Computed values

We ran r²SCAN on cubic ZrCo2 [Fd-3m] and found that its volume of the conventional unit cell is 320.1 Å³, its number of atoms in the cell is 24 and its volume per atom is 13.34 Å³.
We ran LDA on MgAgInSn [P3m1] and found that its volume of the conventional unit cell is 93.50 Å³ and its number of atoms in the cell is 4.
When monoclinic AlNbO4 [C2/m] is calculated with HSE06, the volume of the conventional unit cell (Z = 4) is 279.8 Å³.
When orthorhombic BaHo2ZnO5 [Pnma] is calculated with GGA-PBE, the unit cell volume is 503.3 Å³, the number of atoms in the cell is 36 and the volume per atom is 13.98 Å³.